DFT results

With DFT (r2SCAN), we obtain for SrBaSb (I4/mmm) a unit cell volume (12 atoms) of 477.2 Å³.

With DFT (r2SCAN), we obtain for triclinic FeLi4SbTe2O12 (P1) a unit cell volume of 201.0 Å³ and a number of atoms in the cell of 20.

Calculations on LaIrSi-type PtBaAs with DFT (r2SCAN) yield a unit cell volume of 309.1 Å³ and a number of formula units Z of 4.

With r2SCAN+rVV10, we obtain for orthorhombic Sr5Sb2O2 (Ima2) a unit cell volume (Z = 4) of 1053 Å³.

With DFT (PBE), we obtain for rhombohedral Zn2Hg2BeTe5 (R3m) a unit cell volume (hexagonal axes) of 928.9 Å³ and a number of formula units Z of 3.

With HSE06+D3(BJ), we obtain for TlHS (P-1) a unit cell volume (6 atoms) of 132.7 Å³ and a volume per atom of 22.12 Å³.

With HSEsol, we obtain for orthorhombic Al5Nb3 (Fmm2) a unit cell volume (32 atoms) of 524.5 Å³.

Calculations on monoclinic chromium trioxide (C2/c) with r2SCAN+rVV10 yield a unit cell volume (Z = 8) of 454.7 Å³.